DFT results

When La4 P1 Se3 in I4/mmm is calculated with r2SCAN+rVV10, the bulk elastic modulus is 77 GPa.

We ran HSE on Ba1 Bi2 O2 S3 Sr1 in Cm and found that its theoretical Eg^dir is 2.255 eV.

We ran r²SCAN on Ag1 Ge2 Zr2 in P4/mbm and found that its absorption cross section per unit volume of a small sphere in water from 400 to 700 nm is 11 μm²/μm³ and its absorption cross section per unit volume of a small sphere in water from 700 to 1350 nm is 5.4 μm²/μm³.

When C16H15BrCl3NO2 in P-1 is calculated with r2SCAN+rVV10, the theoretical energy gap is 2.02 eV.

We ran HSE03 on Ni1 Ru1 Si3 V1 in Pmm2 and found that its density of states N(E) averaged over approximately EF ± 0.2 eV is 0.371 states/eV per atom.

When SnTe (Fm-3m) is measured, the C44 is 9.7 GPa (rock salt, 293 K). When rock-salt SnTe in Fm-3m is calculated with vdW-DF3-opt2, the second-order elastic constant C33 is 128 GPa, the second-order elastic constant C44 is 16.3 GPa and the second-order elastic constant C66 is 16.3 GPa.

We ran r²SCAN on Li2Cu2PuS4 in C2/m and found that its formation energy per atom is -1.19 eV atom⁻¹.

We ran HSE on the (001) surface of K2RuCl6 in C2/m (ending in KCl2 over Cl, from the bulk band edges) and found that its surface electron affinity is 5.10 eV.

We ran r2SCAN+rVV10 on I7 N2 Na1 Nd4 in Pna21 and found that its energy separation between the two highest valence bands is 0.00 eV.

When Sc3BiSb2 in Immm is calculated with r2SCAN+rVV10, the number of 3d electrons per scandium atom in filled states is 1.8, the DOS-weighted average of E − EF over occupied Sc 3d states is -2.18 eV, the number of 6s electrons per bismuth atom in filled states is 1.7, the DOS-weighted average of E − EF over occupied Bi 6s states is -11.06 eV, the number of 6p electrons per bismuth atom in filled states is 4.0 and the DOS-weighted average of E − EF over occupied Bi 6p states is -2.44 eV.

When NaAgCrCl6 in C2 is calculated with r2SCAN+U, the hull distance is 32 meV/atom and the ρ is 3.03 g cm⁻³.

We ran GGA-PBEsol on Bi1 Cs1 In1 Na1 in R3m and found that its bulk elastic modulus is 14 GPa.

When Fe4 O15 Sr5 W1 in C2/m is calculated with r2SCAN+U, the elastic modulus c44 is 62.9 GPa, the elastic modulus c55 is 93.2 GPa, the elastic modulus c66 is 96.2 GPa, the elastic modulus c15 is 13.8 GPa, the elastic modulus c25 is -8.4 GPa and the elastic modulus c35 is -5.1 GPa.

When Ba6 S2 Se6 Zr1 in I4/mmm is calculated with r²SCAN, the formation energy per atom is -2.23 eV atom⁻¹.

We ran r²SCAN on C1 Nb3 Rh1 in Cmcm and found that its avg. Bader charge (Nb) is 1.19 e, its avg. Bader charge (Rh) is -1.61 e and its avg. Bader charge (C) is -1.95 e.

When Co1 La2 Mg1 Y1 in P4/mmm is calculated with r²SCAN, the product of resistivity and electron mean free path along the least favourable axis is 14.1 ×10⁻¹⁶ Ω m².